Simulation summary

At the PET-MAD-S 1.6 (machine-learned potential) level, BaCaP (P4/nmm) shows a unit cell volume of 178.2 Å³ and a number of atoms in the cell of 6.

At the r2SCAN meta-GGA level, gallium aluminum telluride (GaAlTe2) (Pmn2_1) shows a volume of the unit cell (8 atoms) of 264.0 Å³ and a volume per atom of 33.00 Å³.

According to MACE-MPA-0 (a learned potential that was trained on PBE), at its own relaxed structure and not DFT's, Mg2Pb intermetallic (Fm-3m) has a conventional cell volume (12 atoms) of 330.5 Å³ and a volume per atom of 27.54 Å³.

At the r²SCAN+U level, BiNiV2O8 (P-3m1) shows a volume of the conventional unit cell (12 atoms) of 165.6 Å³.

According to r2SCAN meta-GGA, Ga3Nb3Si2O13 (P-62m) has a unit cell volume of 551.5 Å³, a number of formula units Z of 2 and a volume per atom of 13.13 Å³.

At the PET-OMat-S (machine-learned potential) level, CuPt7 (Fm-3m) shows a conventional cell volume of 485.6 Å³ and a number of formula units Z of 4.

At the PW91 level, In2AlP3 (I-4m2) shows a conventional cell volume (Z = 2) of 291.7 Å³.

At the r2SCAN meta-GGA level, ScW2Al4 intermetallic (I4/mmm) shows a unit cell volume of 230.7 Å³ and a number of atoms in the cell of 14.

According to r2SCAN meta-GGA, potassium silver vanadium oxide (KAg11V4O16) (Pbca) has a unit cell volume of 1836 Å³, a number of formula units Z of 4 and a volume per atom of 14.34 Å³.

At the RPBE level, SrAl2Ga2 intermetallic (P-3m1) (remark: doubtful: the k-mesh, or the interpolation on it, may be too coarse) shows a unit cell volume (5 atoms) of 127.3 Å³.

According to DFT (PBEsol), Si5C3 (Pm) has a unit cell volume (8 atoms) of 92.23 Å³ and a volume per atom of 11.53 Å³.

According to optB86b-vdW, B3 ZnO has a unit cell volume of 96.64 Å³ and a number of atoms in the cell of 8.